We ran PBE+U on SrMnC₂O₆ [R3̄m] and found that its unit cell volume (hexagonal axes) is 381.3 Å³ and its number of formula units Z is 3. We ran vdW-DF3-opt2 on Rb₂Zn₃(SeO₃)₄ [P2₁/c] and found that its unit cell volume (Z = 4) is 1442 Å³.